First-principles data

YPtAuGa2 (space group P4/nmm) by r²SCAN => electrons per atom (filled shells, Y 4d) 1.9, band centre from the Fermi level (filled shells, Y 4d) -2.49 eV, electrons per atom (filled shells, Pt 5d) 8.9, band centre from the Fermi level (filled shells, Pt 5d) -3.79 eV, electrons per atom (filled shells, Au 5d) 9.6, band centre from the Fermi level (filled shells, Au 5d) -5.09 eV